Computed values

tetragonal GeO2(100) on top of BaO(100), fit 2 by r²SCAN+rVV10 => interface separation energy 0.451 J/m², shortest nearest-neighbor distance across the interface 3.05 Å, interface dipole (ID) 1.93 eV
Sc6RuGa2 in P-62m, #189 by r²SCAN => imaginary part of the interband dielectric function at 3 eV 13, imaginary part of the interband dielectric function at 5 eV 7.8
Li2B4O7 in I41cd, holes by HSE06 + SOC (remark: The holes are so heavy that they may hop rather than move in bands, which the calculation assumes) => absolute Seebeck coefficient S(T = 300 K) at doping level N = 1e+18 cm⁻³ 766 μV K⁻¹, absolute Seebeck coefficient S(T = 300 K) at doping level N = 1e+19 cm⁻³ 568 μV K⁻¹, absolute Seebeck coefficient S(T = 300 K) at doping level N = 1e+20 cm⁻³ 370 μV K⁻¹, absolute Seebeck coefficient S(T = 300 K) at doping level N = 1e+21 cm⁻³ 171 μV K⁻¹
PaOsSb in F-43m, #216 by r²SCAN => atomic volume 23.7 Å3/atom
Ta2Ru3Pd3 in Pmmm by r²SCAN => B0 265 GPa
ordered Sn0.5Ge0.5 in P2_1, #4 by r²SCAN => lattice parameter a 6.344 Å, b-axis length 6.393 Å, length of lattice vector c 7.668 Å, mass density 6.130 g/cm^3, mean nearest-neighbour distance 2.587 Å, angle between the a and c axes of the conventional cell 90.55 degrees
NaUI4 in C2/m, #12 by r²SCAN+rVV10 => distance to the convex hull 49 meV per atom, cohesive energy of the solid 3.43 eV atom⁻¹, mass density 5.14 g/cm^3, ΔEf with SOC -1.236 eV atom⁻¹
Sn2Cd3Se3Te2 in R-3m by PET-MAD-S 1.6 (machine-learned potential) => atomic volume 26.8 Å3/atom